Calculated properties

* orthorhombic BeCdSeTe (#25): SG4 unit cell volume (Z = 1) 98.70 Å³
* rhombohedral RaSrPo2 (#166): r2SCAN+rVV10 unit cell volume (hexagonal axes, Z = 3) 532.3 Å³, volume per atom 44.36 Å³
* orthorhombic PtPdGe2 (#26): PET-OMAD-S (machine-learned potential) unit cell volume (Z = 2) 128.0 Å³, volume per atom 16.00 Å³
* tetragonal CsSn (#137): r2SCAN unit cell volume (16 atoms) 790.2 Å³
* tetragonal Ir2Pd (#139): PBE unit cell volume (6 atoms) 88.75 Å³
* beta-Fe2PO5: CHGNet 0.3.0 (machine-learned potential) unit cell volume 374.5 Å³, number of formula units Z 4, volume per atom 11.70 Å³
* CdZnTe2 (P3m1): PET-OMAD-S (machine-learned potential) unit cell volume 124.3 Å³, number of atoms in the cell 4, volume per atom 31.07 Å³
* triclinic Cu2Ge2MoTe5 (#2): r2SCAN+rVV10 unit cell volume 500.4 Å³, number of atoms in the cell 20, volume per atom 25.02 Å³
* cubic Ga (#205): PBEsol unit cell volume 144.8 Å³, number of atoms in the cell 8
* BaZn2Sb2 (P4/nmm): PET-OMat-S (machine-learned potential) unit cell volume 274.2 Å³, number of formula units Z 2
* CsCl-type AuMg: LDA unit cell volume 33.51 Å³, number of atoms in the cell 2
* Ni2Ir (I4/mmm): r2SCAN unit cell volume 72.18 Å³, number of formula units Z 2, volume per atom 12.03 Å³
* tetragonal Ti2Ag (#139): optB88-vdW unit cell volume 102.6 Å³, number of atoms in the cell 6
* trigonal ZrMo3Se5Te3 (#156): LDA unit cell volume 265.6 Å³, number of formula units Z 1, volume per atom 22.13 Å³
* SnZnSe2 (R3m): PBEsol+D3 unit cell volume (hexagonal axes) 310.6 Å³, number of formula units Z 3
* Y4ZnGa3 (Imm2): MACE-MPA-0 (machine-learned potential) unit cell volume 386.8 Å³, number of formula units Z 2
* LaCr2Si2C (P4/mmm): r2SCAN unit cell volume (6 atoms) 86.99 Å³
* orthorhombic Sr3MgIn (#63): SevenNet-l3i5 (machine-learned potential) unit cell volume (Z = 4) 770.3 Å³
* tetragonal SrGeP2 (#122): SevenNet-0 (machine-learned potential) unit cell volume (16 atoms) 388.0 Å³
* V2O2Te (I41md): PBEsol unit cell volume 304.7 Å³, number of atoms in the cell 20
* rhombohedral HfHgO3 (#155): MACE-MPA-0 (machine-learned potential) unit cell volume (hexagonal axes, Z = 6) 464.2 Å³
* rhombohedral Gd2Ir7 (#166): r2SCAN unit cell volume (hexagonal axes) 947.7 Å³, number of atoms in the cell 54, volume per atom 17.55 Å³
* LiYS2 (Pmmn): r2SCANh unit cell volume (Z = 2) 165.3 Å³
* A-Gd2O3: PET-OMat-S+D3(BJ) (machine-learned potential) unit cell volume 70.59 Å³, number of formula units Z 1, volume per atom 14.12 Å³
* rhombohedral Al (#166): PBEsol unit cell volume (hexagonal axes) 835.3 Å³, number of atoms in the cell 36
* orthorhombic MgFePt2 (#47): LDA unit cell volume (Z = 1) 55.96 Å³
* D022 TaPd3 (#139): CHGNet 0.3.0 (machine-learned potential) unit cell volume (8 atoms) 124.9 Å³
* monoclinic ZnWO4 (#13): PBE unit cell volume 137.2 Å³, number of atoms in the cell 12
* orthorhombic Sr2Pt2In (#71): PBEsol unit cell volume 244.8 Å³, number of atoms in the cell 10
* monoclinic La4Pd2Ag5 (#10): PBEsol unit cell volume 262.8 Å³, number of formula units Z 1
* monoclinic La6As2SbBi2P (#12): HSE06 unit cell volume 774.2 Å³, number of formula units Z 2
* TaNb4 (I4/m): r2SCAN+SOC unit cell volume 180.2 Å³, number of atoms in the cell 10